DFT results

Q: What does r²SCAN give for AlBiTeO₆ (P312) (remark: signs depend on the cell's orientation)?
A: The ions' part of the Pockels coefficient (r22) is 1.53 pm/V and the ions' part of the Pockels coefficient (r41) is -0.80 pm/V.

Q: What does r²SCAN give for silver zinc phosphate (I4̄)?
A: The calculated band gap is 2.17 eV.

Task: estimate the DFT-LDA result for PdRbCsSi₂ (P3m1).
Answer: volume 39.4 Å³/atom

Task: estimate the HSE result for Ba₂KCsSb₂ (P6̄m2) (2 + 2 superlattice).
Answer: shear modulus (Hill average) 14.28 GPa, Young's modulus (Hill average) 35.33 GPa, Poisson's ratio (Hill average) 0.237, longitudinal speed of sound in a polycrystal 2.977 km/s, transverse speed of sound in a polycrystal 1.747 km/s and elastic Debye temperature 167.5 K